{"formula": "amorphous Se₀.₄₇Sb₀.₄S₀.₁₃", "xc": "r2SCAN+rVV10", "remark": "a learned potential made the glass", "vibrational contribution to the entropy at 300 K [k_B per atom]": 5.23, "zero-point energy [meV atom⁻¹]": 23.8}
{"formula": "amorphous Zr69Hf24Al7 oxynitride with 50% N", "xc": "r2SCAN+rVV10", "remark": "a learned potential made the glass", "vibrational contribution to the entropy at 300 K [k_B per atom]": 2.27, "zero-point energy [meV atom⁻¹]": 69.7}
{"formula": "amorphous Zn₀.₃₃Sn₀.₂₆In₀.₂₁Ga₀.₂O₁.₄₇", "xc": "r2SCAN+rVV10", "remark": "a learned potential made the glass", "vibrational contribution to the entropy at 300 K [k_B per atom]": 2.56, "zero-point energy [meV atom⁻¹]": 64.0}
{"formula": "amorphous C-Si (15 at.% Si, balance C, 2.808 g/cm3)", "xc": "r2SCAN+rVV10", "remark": "a learned potential made the glass", "vibrational contribution to the entropy at 300 K [k_B per atom]": 0.789, "zero-point energy [meV atom⁻¹]": 145}
{"formula": "amorphous SiCNH (atomic ratio Si:C:N:H = 49:12:15:24, 2.322 g/cm3)", "xc": "r2SCAN+rVV10", "remark": "a learned potential made the glass", "vibrational contribution to the entropy at 300 K [k_B per atom]": 1.48, "zero-point energy [meV atom⁻¹]": 127}
{"formula": "amorphous Hf₀.₉₁La₀.₀₉Ox", "xc": "r2SCAN+rVV10", "remark": "a learned potential made the glass", "vibrational contribution to the entropy at 300 K [k_B per atom]": 2.50, "zero-point energy [meV atom⁻¹]": 66.0}
{"formula": "amorphous B₀.₄₃N₀.₂₉C₀.₂₈ (3.231 g/cm3)", "xc": "r2SCAN+rVV10", "remark": "a learned potential made the glass; the glass is under strong stress", "vibrational contribution to the entropy at 300 K [k_B per atom]": 0.544, "zero-point energy [meV atom⁻¹]": 154}
{"formula": "amorphous Hf₀.₈₃W₀.₁₇Ox", "xc": "r2SCAN+rVV10", "remark": "a learned potential made the glass", "vibrational contribution to the entropy at 300 K [k_B per atom]": 2.49, "zero-point energy [meV atom⁻¹]": 69.0}
{"formula": "amorphous Se₀.₆₁Sb₀.₁₇As₀.₁₁S₀.₁₁", "xc": "r2SCAN+rVV10", "remark": "a learned potential made the glass", "vibrational contribution to the entropy at 300 K [k_B per atom]": 5.14, "zero-point energy [meV atom⁻¹]": 25.4}
{"formula": "amorphous La₀.₄Ta₀.₃₅Al₀.₂₅O₁.₈₅", "xc": "r2SCAN+rVV10", "remark": "a learned potential made the glass", "vibrational contribution to the entropy at 300 K [k_B per atom]": 2.49, "zero-point energy [meV atom⁻¹]": 68.6}
{"formula": "amorphous Sb12Te88", "xc": "r2SCAN+rVV10", "remark": "a learned potential made the glass", "vibrational contribution to the entropy at 300 K [k_B per atom]": 6.23, "zero-point energy [meV atom⁻¹]": 15.9}
{"formula": "amorphous In₀.₉Mg₀.₁Ox", "xc": "r2SCAN+rVV10", "remark": "a learned potential made the glass", "vibrational contribution to the entropy at 300 K [k_B per atom]": 2.66, "zero-point energy [meV atom⁻¹]": 60.5}
{"formula": "amorphous Co₀.₆₃Ti₀.₁₄Ta₀.₁₂Fe₀.₁₁", "xc": "r²SCAN", "remark": "a learned potential made the glass; some cells are partly ordered", "vibrational contribution to the entropy at 300 K [k_B per atom]": 3.79, "zero-point energy [meV atom⁻¹]": 34.1}
{"formula": "amorphous W-B-N (20 at.% B and 20 at.% N, balance W)", "xc": "r²SCAN", "remark": "a learned potential made the glass", "vibrational contribution to the entropy at 300 K [k_B per atom]": 3.05, "zero-point energy [meV atom⁻¹]": 57.4}
{"formula": "amorphous Al₀.₅₂Si₀.₄₈O₁.₇₄", "xc": "r2SCAN+rVV10", "remark": "a learned potential made the glass", "vibrational contribution to the entropy at 300 K [k_B per atom]": 1.66, "zero-point energy [meV atom⁻¹]": 97.9}
{"formula": "amorphous silicon calcium oxynitride (Si₀.₉₂Ca₀.₀₈O₁.₂₁₃N₀.₄₇₂)", "xc": "r2SCAN+rVV10", "remark": "a learned potential made the glass", "vibrational contribution to the entropy at 300 K [k_B per atom]": 1.58, "zero-point energy [meV atom⁻¹]": 104}
{"formula": "amorphous SiNH (atomic ratio Si:N:H = 57:13:30, 2.088 g/cm3)", "xc": "r2SCAN+rVV10", "remark": "a learned potential made the glass", "vibrational contribution to the entropy at 300 K [k_B per atom]": 1.72, "zero-point energy [meV atom⁻¹]": 120}
{"formula": "amorphous SnInZnOx (Sn:In:Zn = 74:15:11)", "xc": "r2SCAN+rVV10", "remark": "a learned potential made the glass", "vibrational contribution to the entropy at 300 K [k_B per atom]": 2.44, "zero-point energy [meV atom⁻¹]": 66.8}
{"formula": "amorphous Ge₀.₄₉Se₀.₄Te₀.₁₁", "xc": "r2SCAN+rVV10", "remark": "a learned potential made the glass", "vibrational contribution to the entropy at 300 K [k_B per atom]": 4.98, "zero-point energy [meV atom⁻¹]": 25.1}
{"formula": "amorphous Si70K30 oxide", "xc": "r2SCAN+rVV10", "remark": "a learned potential made the glass; the cells have voids", "vibrational contribution to the entropy at 300 K [k_B per atom]": 2.18, "zero-point energy [meV atom⁻¹]": 91.9}
{"formula": "amorphous Si₀.₄₃La₀.₂₄Nb₀.₁₉Bi₀.₁₄O₁.₉", "xc": "r2SCAN+rVV10", "remark": "a learned potential made the glass", "vibrational contribution to the entropy at 300 K [k_B per atom]": 2.39, "zero-point energy [meV atom⁻¹]": 78.8}
{"formula": "amorphous Zr₀.₃₁Cu₀.₂₇Mo₀.₂₆N₀.₁₆", "xc": "r²SCAN", "remark": "a learned potential made the glass", "vibrational contribution to the entropy at 300 K [k_B per atom]": 3.68, "zero-point energy [meV atom⁻¹]": 39.2}
{"formula": "amorphous Se₀.₆₂As₀.₃₈", "xc": "r2SCAN+rVV10", "remark": "a learned potential made the glass", "vibrational contribution to the entropy at 300 K [k_B per atom]": 5.08, "zero-point energy [meV atom⁻¹]": 25.9}
{"formula": "amorphous zirconium magnesium strontium oxynitride (Zr₀.₈Mg₀.₁₂Sr₀.₀₈O₁.₃₇₇N₀.₂₈₂)", "xc": "r2SCAN+rVV10", "remark": "a learned potential made the glass", "vibrational contribution to the entropy at 300 K [k_B per atom]": 2.32, "zero-point energy [meV atom⁻¹]": 67.1}
{"formula": "amorphous SiCNH (atomic ratio Si:C:N:H = 47:30:17:6, 2.497 g/cm3)", "xc": "r2SCAN+rVV10", "remark": "a learned potential made the glass", "vibrational contribution to the entropy at 300 K [k_B per atom]": 1.31, "zero-point energy [meV atom⁻¹]": 106}
{"formula": "amorphous Zn₀.₇₂Ge₀.₂₈O₁.₂₈", "xc": "r2SCAN+rVV10", "remark": "a learned potential made the glass", "vibrational contribution to the entropy at 300 K [k_B per atom]": 2.67, "zero-point energy [meV atom⁻¹]": 65.0}
{"formula": "amorphous Te₀.₄₃As₀.₃₂Si₀.₂₅", "xc": "r2SCAN+rVV10", "remark": "a learned potential made the glass", "vibrational contribution to the entropy at 300 K [k_B per atom]": 4.70, "zero-point energy [meV atom⁻¹]": 31.4}
{"formula": "amorphous W40Ni25P25B10", "xc": "r²SCAN", "remark": "a learned potential made the glass", "vibrational contribution to the entropy at 300 K [k_B per atom]": 3.46, "zero-point energy [meV atom⁻¹]": 43.6}
{"formula": "amorphous Si₀.₇₃Al₀.₁₅Na₀.₁₂O₁.₇₅", "xc": "r2SCAN+rVV10", "remark": "a learned potential made the glass; the cells have voids", "vibrational contribution to the entropy at 300 K [k_B per atom]": 1.84, "zero-point energy [meV atom⁻¹]": 98.9}
{"formula": "amorphous Si₀.₇₉P₀.₁₅Al₀.₀₆Ox", "xc": "r2SCAN+rVV10", "remark": "a learned potential made the glass; the cells have voids", "vibrational contribution to the entropy at 300 K [k_B per atom]": 1.68, "zero-point energy [meV atom⁻¹]": 105}
{"formula": "amorphous Ta₀.₆₃Al₀.₂₄La₀.₁₃O₂.₁₃", "xc": "r2SCAN+rVV10", "remark": "a learned potential made the glass", "vibrational contribution to the entropy at 300 K [k_B per atom]": 2.37, "zero-point energy [meV atom⁻¹]": 73.6}
{"formula": "amorphous Sb₀.₃₆Ge₀.₂₈S₀.₁₉Te₀.₁₇", "xc": "r2SCAN+rVV10", "remark": "a learned potential made the glass", "vibrational contribution to the entropy at 300 K [k_B per atom]": 5.04, "zero-point energy [meV atom⁻¹]": 25.5}